formula; space group; case; theory; result
monoclinic HoLiO12P4; C2/c, No. 15; at 600 K; r2SCAN; "lattice thermal conductivity 1.7 W/(m K); isotopically pure lattice thermal conductivity 1.7 W/(m K); lattice thermal conductivity in 100 nm grains 1.5 W/(m K); lattice thermal diffusivity 0.60 mm²/s; isochoric heat capacity 2.88 MJ/(m³ K); heat capacity weighted anharmonic linewidth percent of frequency 3.9"
monoclinic Sb5Sc6Te; C2/m, No. 12; -; r2SCAN+rVV10; "electrons per atom (filled shells, Te 5s) 1.7; band centre from the Fermi level (filled shells, Te 5s) -12.53 eV; electrons per atom (filled shells, Te 5p) 4.7; band centre from the Fermi level (filled shells, Te 5p) -4.11 eV"
orthorhombic AgCa2Ga5; Cmcm, No. 63; -; r2SCAN; "field gradient Vzz (Ag) 11.8 ×10²¹ V/m²; field gradient's asymmetry (Ag) 0.06"
monoclinic Ca3CoMnO6; C2/c, No. 15; -; r2SCAN+U; "site moments (Co) 2.55 μB; site moments (Mn) -2.58 μB"